Computed values

Ca3Se2Te (P-3m1, no. 164)
functional: PET-OMAD-S (machine-learned potential)
absolute entropy at 298.15 K: 223.14 J/(mol K)

Ni2Mo (P6/mmm, no. 191)
functional: PET-OMAD-S (machine-learned potential)
absolute entropy at 298.15 K: 87.33 J/(mol K)

Zn2STe (P3m1, no. 156)
functional: PET-OMAD-S (machine-learned potential)
absolute entropy at 298.15 K: 144.24 J/(mol K)

CaSrS2 (R-3m, no. 166)
functional: r2SCAN
absolute entropy at 298.15 K: 122.76 J/(mol K)

HfN (P63/mmc, no. 194)
functional: PET-OMAD-S (machine-learned potential)
absolute entropy at 298.15 K: 43.26 J/(mol K)
observed: HfN (cubic, Fm-3m): standard entropy 45.2 J/(mol K) (298 K)

NbNaS2 (P63/mmc, no. 194)
functional: PBEsol
absolute entropy at 298.15 K: 96.48 J/(mol K)

ScS (P-6m2, no. 187)
functional: PET-OMAD-S (machine-learned potential)
absolute entropy at 298.15 K: 48.50 J/(mol K)

MoAs (P-6m2, no. 187)
functional: r2SCAN
absolute entropy at 298.15 K: 54.18 J/(mol K)

TaSiAs (P4/nmm, no. 129)
functional: PBEsol
absolute entropy at 298.15 K: 78.96 J/(mol K)

BaAgAs (P-6m2, no. 187)
functional: PET-OMAD-S (machine-learned potential)
absolute entropy at 298.15 K: 136.35 J/(mol K)

MgBe2As2 (P-3m1)
functional: PET-OMAD-S (machine-learned potential)
absolute entropy at 298.15 K: 123.85 J/(mol K)

CuInS2 (R3m)
functional: PBEsol
absolute entropy at 298.15 K: 134.64 J/(mol K)